Calculated properties

| Formula | Space group | Method | Remark | Result |
|---|---|---|---|---|
| AlGaPAs | Pm, No. 6 | GFN1-xTB (tight binding) | - | unit cell volume (8 atoms) 177.8 Å³ |
| CaNiC | P42/mmc, No. 131 | r2SCAN meta-GGA | - | volume of the unit cell 94.37 Å³; number of atoms in the cell 6 |
| orthorhombic GeS | Pnma, No. 62 | rVV10 | - | conventional cell volume 177.8 Å³; number of atoms in the cell 8 |
| Cu2Si | Fm-3m, No. 225 | HSE06 hybrid DFT | - | unit cell volume 169.5 Å³; number of formula units Z 4 |
| TaTe4 | P4/mcc, No. 124 | r2SCAN meta-GGA | - | unit cell volume (Z = 2) 300.5 Å³ |
| CaCO3 | C2/m | r2SCAN+D3(BJ) | - | unit cell volume 234.7 Å³; number of atoms in the cell 20 |
| In3Pt2 | C2/m, No. 12 | DFT (PBEsol) | - | unit cell volume 198.1 Å³; number of formula units Z 2; volume per atom 19.81 Å³ |
| Ag2Bi2O2SSe | P4mm, No. 99 | DFT-LDA | - | cell volume V 138.7 Å³; number of atoms in the cell 8 |
| Hg2NbF6 | P-31m, No. 162 | r2SCAN+rVV10 | - | volume of the unit cell (Z = 1) 145.0 Å³ |
| Zr2Ti2CoIrSi4 | C222 | DFT (PBEsol) | - | conventional cell volume (20 atoms) 306.7 Å³ |
| HfZrSn | P-62m | PET-OMat-S (machine-learned potential) | - | unit-cell volume 205.1 Å³; number of formula units Z 3; volume per atom 22.79 Å³ |
| AuAlTe2 | I-42d, No. 122 | N12 | - | unit cell volume 472.0 Å³; number of formula units Z 4 |
| LiNO3 | R-3c, No. 167 | r2SCAN meta-GGA | - | volume of the unit cell (hexagonal axes, Z = 6) 283.2 Å³ |
| NiAuSn2 | P-3m1, No. 164 | r2SCAN meta-GGA | - | cell volume V 78.12 Å³; number of formula units Z 1 |
| Cs2MoOBr5 | I4mm | mBEEF | - | conventional cell volume 659.2 Å³; number of formula units Z 2; volume per atom 36.62 Å³ |
| Cs2AuRhF6 | Fm-3m, No. 225 | HSE06 hybrid DFT | - | unit-cell volume (40 atoms) 725.5 Å³ |
| Ca4Mg2CoRh3 | C2, No. 5 | HISS | doubtful | cell volume 441.4 Å³; number of formula units Z 2 |
| Mg3Y6AlIn2 | Immm | PET-OMat-S (machine-learned potential) | - | unit-cell volume 624.9 Å³; number of formula units Z 2 |
| ScSH | P-6m2, No. 187 | DFT (PBEsol) | - | unit cell volume 35.89 Å³; number of formula units Z 1 |
| AuZn | R-3m | AM05 | - | volume of the conventional unit cell (hexagonal axes) 91.68 Å³; number of formula units Z 3; volume per atom 15.28 Å³ |
| Li2Ag8Pb5Mg5S20 | C2 | r2SCAN+rVV10 | - | unit cell volume 1910 Å³; number of formula units Z 2; volume per atom 23.88 Å³ |
| Y2Ni2Pb | Cmmm | r2SCAN+rVV10 | - | cell volume 204.9 Å³; number of formula units Z 2 |
| Li2ZnGeTe2Se2 | P1, No. 1 | PET-MAD-S 1.6 (machine-learned potential) | - | unit-cell volume (Z = 1) 211.8 Å³ |
| Ti3Hf2C2N3 | I4/mmm, No. 139 | LAK | - | volume of the conventional unit cell 220.3 Å³; number of formula units Z 2 |